DFT results

1. CdZnTe2 (001) [zincblende (100)]/InAs (100), lattice match 3: r2SCAN+rVV10 (remark: not checked against measurements) VBO (film relative to the substrate) 0.20 eV, CBO (film relative to the substrate) 1.29 eV